DFT results

## Zr2CdAl (P4/mmm, No. 123)
r²SCAN results
volume per atom: 20 Å³ per atom

## VMo2CrO6 (R3, No. 146), at 4 GPa
r²SCAN results
volume per atom: 10 Å³ per atom

## NdZnPO (R-3m, No. 166), at 600 K
r²SCAN results
force from third-order IFCs as % of that from second-order IFCs at classical thermal displacements: 26
% of heat-carrying phonon scattering from 4ph processes: 12
100 × κ_C/(κ_P + κ_C): 5

## Al2SiTe (I-42d, No. 122), substitutional N impurity at the Si site, in the growth that favours it most
r²SCAN+rVV10 with HSE06 band edges results
remark: further charges may be stable
formation energy (E_F = E_g/2): 2.35 eV